Computed values

rhombohedral O12Rb2TaTe3 in R-3m, #166; DFT (r2SCAN); net magnetization: 0.0 μB per atom
monoclinic Bi3MnS6 in P21/m, #11; DFT (r2SCAN); net magnetization: 0.0 μB per atom
monoclinic ordered Mg0.75Zn0.25O in Cm, #8; DFT (r2SCAN); net magnetization: 0.0 μB per atom
rhombohedral KMg2S4Y in R-3m, #166; hybrid DFT (HSE06); net magnetization: 0.0 μB per atom
monoclinic ordered MnAl1.5Ga1.5 in P2/m, #10; DFT (PBEsol); net magnetization: 0.4 μB per atom
tetragonal Co2Sc3Zn in P4/mmm, #123; DFT (r2SCAN); net magnetization: 0.0 μB per atom
Be7B2C3 in R3m; r2SCANh; net magnetization: 0.0 μB per atom
Li3Tl in Fm-3m; DFT (r2SCAN); net magnetization: 0.0 μB per atom
rhombohedral Eu2O8SrV2 in R-3m, #166; DFT (r2SCAN); net magnetization: 1.1 μB per atom
cubic Co4RhV in F-43m, #216; DFT (LDA) (remark: doubtful); net magnetization: 0.9 μB per atom
tetragonal RhSc2Zr in P4/mmm, #123; DFT (r2SCAN); net magnetization: 0.0 μB per atom
orthorhombic CoFeLa in Imma, #74, same cell size and shape as ScFeCo; DFT (PBEsol); net magnetization: 0.5 μB per atom
tetragonal CaCuO2 in P4/mmm, #123; hybrid DFT (HSE06); net magnetization: 0.0 μB per atom
monoclinic MgN4Nb2 in C2/m, #12; DFT (r2SCAN); net magnetization: 0.0 μB per atom
rhombohedral AlO6Ti2V in R3, #146; DFT (r2SCAN); net magnetization: 0.0 μB per atom
tetragonal In4RhSc5 in P4/mmm, #123; DFT (r2SCAN); net magnetization: 0.0 μB per atom
orthorhombic MnN3Th2 in Immm, #71; DFT (r2SCAN); net magnetization: 0.0 μB per atom
orthorhombic Cr2F7K in Cmmm, #65; MGGAC (remark: not the ground state); net magnetization: 0.6 μB per atom
Th2OsSb in P21/m; r2SCAN+rVV10; net magnetization: 0.0 μB per atom
NdRhSe3 in P21/m; DFT (r2SCAN) (remark: 4f moments left out); net magnetization: 0.0 μB per atom
trigonal N4NaV3 in P-3m1, #164; DFT (r2SCAN); net magnetization: 0.0 μB per atom
bulk Janus 2H-molybdenum sulfide selenide; r2SCAN+rVV10; net magnetization: 0.0 μB per atom
cubic OPbTi3 in Pm-3m, #221; TM; net magnetization: 0.5 μB per atom
monoclinic Ba6O12Ru2Zn in C2/m, #12; DFT (r2SCAN); net magnetization: 0.0 μB per atom